First-principles data

[r2SCAN+U+rVV10] CrSrF₄ (No. 140) (remark: the magnetic order is undecided): magnetic moment = 0.67 μB per atom
[PBEsol with the coupling to phonons] CaN2 (I4/mmm): electronic specific heat coefficient γ = 4.13 mJ/(mol K²)
[DFT-r2SCAN] trirutile-type MoLi₂F₆: calculated density = 3.74 g/cm³, energy relative to competing phases = -46 meV atom⁻¹, cohesion energy = 4.51 eV per atom
[the Bethe-Salpeter equation (on r2SCAN's bands)] KPS3 (R3c): BSE binding energy of the lowest singlet exciton = 1.217 eV, splitting between the lowest singlet and the first non-dark singlet = 1025 meV, exciton singlet–triplet splitting = 239.2 meV
[DFT-HSE06] GaSbO₄ (No. 31): calculated band gap E_g = 2.32 eV
[DFT-r2SCAN] LiYGe (No. 186): DOS within ~0.2 eV of E_F = 0.142 states/eV per atom
[DFT-r2SCAN] Zn₄NdSbAs₃ (No. 160): calculated density = 6.03 g/cm³, density of states at the Fermi level = 0.212 per eV per atom
[DFT-r2SCAN] Ni₂ZrSi₂ (No. 139): calculated density = 6.48 g/cm³, cohesion energy = 5.71 eV per atom, density of states at the Fermi level = 0.51 per eV per atom